DFT results

crystal & symmetry & system & functional & remark & result \\
\hline
MgTa2O6 & P321, #150 & at 600 kelvin & r2SCAN & - & median free path (heat carriers) 31 nm; median speed (heat carriers) 3.1 km/s; median lifetime (heat carriers) 8.2 ps \\
NbTaW2Si2 & Fmm2 & - & WC & doubtful: it includes the strain energy of another functional's geometry & energy of formation -0.38 eV per atom \\
C12H14N2S6 & P-1, #2 & - & r2SCAN+rVV10 & - & field gradient Vzz (N) -5.67 ×10²¹ V/m²; field gradient's asymmetry (N) 0.16; quadrupole coupling size (N) 2.80 MHz; highest NQR line (N) 2.21 MHz \\
Hf2TiO5 & Cmc2_1, #36 & at p = 8 GPa & PBEsol & - & net moment 0.08 μB per atom \\